DFT results

orthorhombic MnCoB4 (space group Pmm2, #25) by PET-OMat-S (machine-learned potential) → unit-cell volume 46.36 Å³, number of atoms in the cell 6
orthorhombic TiNbGe4 (space group F222, #22) by DFT-PBEsol → unit-cell volume (24 atoms) 376.3 Å³
orthorhombic Rh21Ni2Pt (space group Immm, #71) by PET-OMat-S (machine-learned potential) → unit-cell volume 666.5 Å³, number of formula units Z 2, volume per atom 13.89 Å³
orthorhombic Cs2AgF6 (space group Cmc21, #36) by DFT-r2SCAN → unit-cell volume (Z = 4) 708.8 Å³, volume per atom 19.69 Å³
BC2N (space group R3m) by DFT-r2SCAN → unit-cell volume (hexagonal axes, 12 atoms) 69.84 Å³
hexagonal Hf2TlB3 (space group P-6m2, #187) by DFT-r2SCAN → unit-cell volume 159.7 Å³, number of atoms in the cell 12
tetragonal AgAl3As2Te2 (space group P-4m2, #115) by DFT-HSE06 → unit-cell volume 213.2 Å³, number of formula units Z 1
orthorhombic TaMoIrPt (space group Pmmm, #47) by DFT-PBEsol → unit-cell volume 60.69 Å³, number of formula units Z 1
CrB-type YCo (space group Cmcm, #63) by MS-B86bl → unit-cell volume (Z = 4) 161.2 Å³
monoclinic MgZr2Pd2Zn2 (space group C2/m, #12) by DFT-r2SCAN → unit-cell volume 243.3 Å³, number of atoms in the cell 14
HfTaGaC (space group P-3m1) by DFT-PBEsol → unit-cell volume 119.1 Å³, number of formula units Z 2
orthorhombic strontium zinc oxide (space group Pnma, #62) by DFT-HSE06 → unit-cell volume (Z = 4) 220.9 Å³
monoclinic ErS2 (space group P21/c, #14) by DFT-r2SCAN → unit-cell volume 234.5 Å³, number of atoms in the cell 12
rhombohedral strontium hexafluorosilicate (space group R-3m, #166) by DFT-PBE → unit-cell volume (hexagonal axes, 24 atoms) 296.2 Å³
cubic CrNb (space group Pm-3m, #221) by DFT (LDA) → unit-cell volume (2 atoms) 28.29 Å³
rhombohedral TiInF6 (space group R-3m, #166) by DFT-PBEsol (remark: doubtful) → unit-cell volume (hexagonal axes) 294.2 Å³, number of formula units Z 3
rhombohedral In3Al2AsSb4 (space group R3m, #160) by DFT-PBEsol → unit-cell volume (hexagonal axes) 933.2 Å³, number of formula units Z 3
Ca2ZrMnO6 (space group Fm-3m) by DFT-PBEsol (remark: not the ground state) → unit-cell volume (40 atoms) 471.1 Å³
BaAcO2I (space group I4mm) by MACE-MPA-0 (machine-learned potential) → unit-cell volume (10 atoms) 279.7 Å³
orthorhombic MnRh2B (space group Pnma, #62) by DFT-r2SCAN → unit-cell volume 194.2 Å³, number of formula units Z 4, volume per atom 12.14 Å³
tetragonal TiFe2Co5 (space group I4/mmm, #139) by DFT-r2SCAN (remark: doubtful) → unit-cell volume 187.8 Å³, number of atoms in the cell 16
tetragonal Ta2CoSi2 (space group P4/mbm, #127) by DFT-PBEsol → unit-cell volume (10 atoms) 139.8 Å³
orthorhombic ZrSiSe4 (space group Cmmm, #65) by SevenNet-l3i5 (machine-learned potential) → unit-cell volume (12 atoms) 290.6 Å³
tetragonal Zr8NbMoGa6 (space group I-42m, #121) by DFT-HSE06 → unit-cell volume (32 atoms) 606.6 Å³
orthorhombic Sr4N2Se (space group Cmcm, #63) by DFT-r2SCAN → unit-cell volume (28 atoms) 674.8 Å³
hexagonal MoSTe (space group P-6m2, #187) by r²SCAN+D3(BJ) → unit-cell volume (6 atoms) 127.8 Å³
trigonal Li9MgCo2O3 (space group P-3m1, #164) by PET-OMat-S (machine-learned potential) → unit-cell volume (15 atoms) 190.1 Å³, volume per atom 12.67 Å³
orthorhombic LaSi3As5 (space group Pnma, #62) by r²SCAN+rVV10 → unit-cell volume 844.9 Å³, number of formula units Z 4
VS (space group Cmcm) by DFT-PBEsol → unit-cell volume 102.3 Å³, number of formula units Z 4
Sr(ClO3)2 (space group P21) by DFT-r2SCAN → unit-cell volume (18 atoms) 288.5 Å³
monoclinic LiHo4CoO8 (space group C2/m, #12) by r²SCAN+U → unit-cell volume (Z = 2) 311.9 Å³
tetragonal GeTiO3 (space group P4mm, #99) by AM05 → unit-cell volume 63.34 Å³, number of formula units Z 1, volume per atom 12.67 Å³